First-principles data

HSE predicts that a C-for-Si substitution adjacent to an O-for-N substitution (C<sub>Si</sub>–O<sub>N</sub>) in beta-trisilicon tetranitride (remark: some electrons of C_Si–O_N(-3) may be the host's own) has a total spin moment for q = -3 of 0 μB.

r²SCAN predicts that wurtzite beryllia (P6<sub>3</sub>mc, hexagonal) has a min. optical phonon freq. at Γ (imag. as negative) of 338.3 cm-1, a Tr(κ<sub>L</sub>)/3 at 300 K of 353.4 W/m·K, a κ<sub>L</sub> (⊥ c, 300 K) of 355.7 W/m·K, a c-axis lattice thermal conductivity at 300 K of 348.9 W/m·K and a κ<sub>l</sub>,avg (300 K, no isotope scattering) of 361.7 W/m·K. When it is measured, the thermal conductivity is 240 W/(m K) (99.5% pure ceramic), the thermal conductivity is 370 W/(m K) (bromellite, in the basal plane) and the thermal conductivity is 2.5 W/(cm K) (approximate).

rev-vdW-DF2 predicts that GeC (P63/mmc) (-1.2% uniaxial strain along [0001]) has a min. optical phonon freq. at Γ (imag. as negative) of -27.38 cm-1.

r²SCAN gives SrPd<sub>6</sub>Ag<sub>6</sub> (Immm, orthorhombic) a volume of 17.8 Å³ per atom.

r²SCAN predicts that Sr<sub>2</sub>NF (strontium nitride fluoride) (Fd-3m, cubic) has an elastic shear modulus of 39.1 GPa, an elastic modulus of 97.0 GPa, a negative ratio of transverse to axial strain of 0.24, a theoretical density of 4.59 g/cm^3, a bulk modulus −V(∂P/∂V) of 62.1 GPa and an elastic anisotropy index Aᵁ of 0.02.

r²SCAN predicts that Y<sub>2</sub>Au<sub>3</sub>Al<sub>4</sub>Ge (P-4m2, tetragonal) has a wavelength at the reflectance minimum of 630 nm and a reflectivity at the dip wavelength of 49 %.

r²SCAN predicts that Pd6Cu5Ge (Immm) has an ε″ (interband, 0.5 eV) of 47, an ε″ (interband, 0.75 eV) of 41, an ε″ (interband, 1 eV) of 37, an ε″ (interband, 1.25 eV) of 33, an ε″ (interband, 1.5 eV) of 29 and an ε″ (interband, 2 eV) of 16.

r²SCAN+rVV10 and r²SCAN gives GaSe2 (P1) a largest longitudinal component of the piezoelectric stress tensor in any direction of 1.43 C/m2, a highest longitudinal piezoelectric charge constant d of 31.6 pC/N, a highest shear-mode piezoelectric charge coefficient of 37.0 pC/N, a magnitude of the hydrostatic piezoelectric coefficient d<sub>h</sub> of 29.7 pC/N, a max. longitudinal piezo voltage constant g of 196 mV m/N and a (k_t²)_max of 17.4 %.

r²SCAN with spin–orbit coupling predicts that free carriers (electrons) in Cs<sub>3</sub>HSe<sub>2</sub>O<sub>8</sub> (C2/m, monoclinic) has a Seebeck coefficient at 300 K and a carrier concentration of 1e+18 cm⁻³ of -419 uV/K, a Seebeck coefficient at 300 K and a carrier concentration of 1e+19 cm⁻³ of -227 uV/K and a Seebeck coefficient at 300 K and a carrier concentration of 1e+20 cm⁻³ of -77 uV/K.

mBEEF gives Pd3Mg7 (Im-3m) a volume of 19.6 Å³ per atom.

r²SCAN gives Pd<sub>5</sub>TlSb (P4/mmm, tetragonal) a number of 5s electrons per antimony atom in filled states of 1.5, an occupied Sb 5s band center relative to the Fermi level of -10.59 eV, a number of 5p electrons per antimony atom in filled states of 3.3 and an occupied Sb 5p band center relative to the Fermi level of -4.30 eV.

r²SCAN gives PtSiSb (P2<sub>1</sub>/c, monoclinic) an E<sub>form</sub> of -0.51 eV per atom.

r²SCAN gives Sc<sub>4</sub>Mn<sub>3</sub>Al<sub>16</sub> (P4/mmm, tetragonal) a max. atomic-sphere spin moment m<sub>s</sub> of 2.66 μB.

r²SCAN gives Sc<sub>2</sub>NiTl (P4/mmm, tetragonal) an E<sub>form</sub> of -0.42 eV per atom.

r²SCAN with HSE06 band edges predicts that a Cu vacancy (V<sub>Cu</sub>) in La<sub>3</sub>Cu<sub>3</sub>Sb<sub>4</sub> (I-43d, cubic) (in the growth limit that most favours this defect) has a formation energy at the VBM for charge state 0 of 0.43 eV and a formation energy at the VBM for charge state -1 of 0.45 eV.

r²SCAN+U gives RbNpWO<sub>6</sub> (Imma, orthorhombic) a magnetization M of 0.00 μ_B/atom.